| compound | symmetry | method | result |
|---|---|---|---|
| YSc<sub>2</sub>AlN<sub>4</sub> | Pmmm | GGA-PBEsol | volume of the unit cell 90.53 Å³; number of formula units Z 1 |
| KLa<sub>2</sub>AgTe<sub>4</sub> | P2<sub>1</sub>/c | r²SCAN | volume of the unit cell 1175 Å³; number of atoms in the cell 32 |
| Zn<sub>2</sub>SiO<sub>4</sub> | Imma | HISS | volume of the unit cell (Z = 4) 268.9 Å³; volume per atom 9.604 Å³ |
| Ga<sub>2</sub>SbSe | P4/mmm | MS-B86bl | volume of the unit cell 88.13 Å³; number of atoms in the cell 4 |